GeSi:Ga,Sn (50% Si, N_Ga = 10^19.85 cm⁻³, N_Sn = 10^20 cm⁻³, T_growth = 900 °C); VASP (PBEsol with hybrid band edges); log10 of the holes per cm³ 19.85; acceptor level 0.0256 eV; supersaturation -0.188 eV
silicon doped with 10^19.1 gallium atoms/cm³ and 10^20 tin atoms/cm³ at a growth temperature of 900 °C; our DFT code (r2SCAN); log10 of the holes per cm³ 19.10; log10 of the solubility per cm³ 20.09; supersaturation 0.0724 eV
(Zn, Te)-codoped GaAs (10^20.56 and 10^20.1 cm⁻³, respectively) grown at 1000 °C and an anion share of 0.6; VASP (PBEsol); log10 of the holes per cm³ 20.38; log10 of the compensating charge per cm³ 19.63; log10 of the solubility per cm³ 17.33; supersaturation -0.159 eV
(Na, Pb)-codoped SnSe (10^20 and 10^19.4 cm⁻³, respectively) grown at 350 °C and an anion share of 1; VASP (PBEsol with hybrid band edges); log10 of the holes per cm³ 20.00; acceptor level 0.00163 eV; log10 of the compensating charge per cm³ 16; supersaturation 0.118 eV